First-principles data

NaMnCl3 [R-3] by MACE-MPA-0 (machine-learned potential) → unit cell volume (hexagonal axes) 720.5 Å³, number of formula units Z 6
Ir8Pt [C2/m] by DFT-HSE06 → unit cell volume (18 atoms) 253.8 Å³
Ti8CN3 [C222] by DFT-PBEsol → unit cell volume 300.4 Å³, number of formula units Z 2, volume per atom 12.52 Å³
Mg2PbZn2Te5 [I-4m2] by DFT-PBEsol → unit cell volume (20 atoms) 666.7 Å³, volume per atom 33.33 Å³
BSe [P-3m1] by PET-MAD-S 1.6+D3(BJ) (machine-learned potential) (remark: doubtful: it relaxed to a cell whose proportions differ from the given one's by over 8%) → unit cell volume (Z = 2) 62.76 Å³, volume per atom 15.69 Å³
Y2N3 [P-3m1] by DFT-r2SCAN → unit cell volume 71.81 Å³, number of atoms in the cell 5
scheelite-type HfSiO4 [I41/a] by DFT-PBEsol → unit cell volume (Z = 4) 230.2 Å³
PtSi2As4 [P-3] by r2SCAN+rVV10 → unit cell volume 592.2 Å³, number of formula units Z 4